First-principles data

formula  symmetry  method  result
ScZr2ZnN  P4/mmm  DFT (r2SCAN)  unit cell volume (5 atoms) 85.81 Å³
lanthanum sulfide bromide (LaSBr)  R-3m, rhombohedral  r2SCAN+rVV10  unit cell volume (hexagonal axes) 544.1 Å³; number of atoms in the cell 18
La2Os2Co  Cmce  DFT (PBE)  conventional cell volume 435.2 Å³; number of formula units Z 4; volume per atom 21.76 Å³
Ti9NbAl2  P4/mmm  DFT (r2SCAN)  unit-cell volume 202.7 Å³; number of formula units Z 1
tetragonal InTe  I4/mcm  rSCAN  unit cell volume 534.3 Å³; number of formula units Z 8
TlAcTe2  R-3m, rhombohedral  r2SCAN+rVV10  unit cell volume (hexagonal axes, 12 atoms) 476.5 Å³; volume per atom 39.71 Å³
ScB3N4  Pm, monoclinic  DFT-LDA  volume of the conventional unit cell (8 atoms) 63.36 Å³
hexagonal TbH3O3  -  MACE-MPA-0 (machine-learned potential)  unit cell volume (Z = 2) 125.9 Å³
Ba2SrTlO  P4/mmm, tetragonal  DFT (PBEsol)  volume of the unit cell (5 atoms) 151.2 Å³; volume per atom 30.24 Å³
La5Si3  P63/mcm, hexagonal  DFT (r2SCAN)  unit cell volume (Z = 2) 482.9 Å³
CrRuCl6  P21/m, monoclinic  r2SCAN+U  conventional cell volume 750.4 Å³; number of formula units Z 4
Mg2MnI4Br2  C2/m, monoclinic  r2SCAN+rVV10  unit cell volume 574.4 Å³; number of atoms in the cell 18
Sc2TaCo5B2  P4/mbm, tetragonal  DFT (r2SCAN)  unit cell volume (Z = 2) 234.8 Å³
rock-salt titanium monocarbide  -  vdW-DF2  cell volume 85.60 Å³; number of formula units Z 4
Na3AlF6  P21/c  r2SCAN+rVV10  volume of the conventional unit cell 225.0 Å³; number of formula units Z 2
indium(III) hydroxide (In(OH)3)  R-3, rhombohedral  vdW-DF-cx  unit cell volume (hexagonal axes, Z = 12) 755.2 Å³